Calculated properties

Crystal & Symmetry & Theory & Principal component of the electric field gradient at the cesium site [×10²¹ V/m²] & Electric field gradient asymmetry η at the cesium nucleus & Magnitude of the Cs quadrupole coupling constant [MHz] & Highest pure quadrupole resonance frequency of cesium [MHz] & Principal component of the electric field gradient at the chromium site [×10²¹ V/m²] & Electric field gradient asymmetry η at the chromium nucleus \\
\hline
Cs2CrPu2Se6 & C2/m & r²SCAN+rVV10 & -12.8 & 0.19 & 1.06 & 0.227 & -0.97 & 0.96 \\